Simulation summary

With PET-OMat-S (machine-learned potential), we obtain for TiRu2Ta in P4/mmm a shear modulus (Hill average) of 70.41 GPa, a Young's modulus (Hill average) of 191.4 GPa, an elastic constant C11 of 326.3 GPa, an elastic constant C12 of 159.6 GPa, an elastic constant C13 of 190.0 GPa and an elastic constant C33 of 304.1 GPa.

With DFT (r2SCAN), we obtain for marcasite-type RuP2 a shear modulus (Hill average) of 153.1 GPa, a Young's modulus (Hill average) of 366.4 GPa, a Poisson's ratio (Hill average) of 0.196, a longitudinal speed of sound in a polycrystal of 8.084 km/s and a transverse speed of sound in a polycrystal of 4.970 km/s.

Calculations on rhombohedral Al4C3 in R-3m (+2.4% [0001] uniaxial strain) with DFT (PBEsol) yield a shear modulus (Hill average) of 110.3 GPa, a Young's modulus (Hill average) of 267.0 GPa, an elastic constant C11 of 327.9 GPa, an elastic constant C12 of 116.8 GPa and an elastic constant C13 of 45.25 GPa.

With PET-OMAD-S (machine-learned potential), we obtain for perovskite-type Sc3BIn a shear modulus (Hill average) of 47.11 GPa, a Young's modulus (Hill average) of 116.9 GPa, an elastic constant C11 of 156.8 GPa, an elastic constant C12 of 34.24 GPa, an elastic constant C44 of 39.45 GPa and a Poisson's ratio (Hill average) of 0.241.

With PET-OMAD-S (machine-learned potential), we obtain for KLaS2 in R-3m a shear modulus (Hill average) of 19.37 GPa, a Young's modulus (Hill average) of 49.38 GPa, an elastic constant C11 of 64.26 GPa, an elastic constant C12 of 24.20 GPa, an elastic constant C13 of 21.07 GPa and an elastic constant C33 of 67.91 GPa.

With DFT (PBEsol), we obtain for ordered AlSb0.5P0.5 in P-4m2 a shear modulus (Hill average) of 36.05 GPa, a Young's modulus (Hill average) of 91.81 GPa, a highest zone-centre vibration of the computed cell of 384.6 cm⁻¹, an energy of mixing from AlSb and AlP in the F-43m structure of 68.67 meV/atom, a Poisson's ratio (Hill average) of 0.273 and a longitudinal speed of sound in a polycrystal of 5.738 km/s.

Calculations on Li3Sb in Fm-3m (-0.8% uniaxial strain along [110]) with DFT (PBEsol) yield a shear modulus (Hill average) of 28.02 GPa, a Young's modulus (Hill average) of 66.06 GPa, an energy relative to the unstrained cell of 0.195 meV/atom, a uniaxial stress, positive in tension of -0.463 GPa and a Poisson's ratio (Hill average) of 0.179.

Calculations on B2 MgAu in Pm-3m with PET-OMAD-S (machine-learned potential) yield a shear modulus (Hill average) of 31.75 GPa, a Young's modulus (Hill average) of 84.76 GPa, an elastic constant C11 of 104.0 GPa, an elastic constant C12 of 76.36 GPa, an elastic constant C44 of 54.80 GPa and a highest zone-centre vibration of the computed cell of 259.0 cm⁻¹.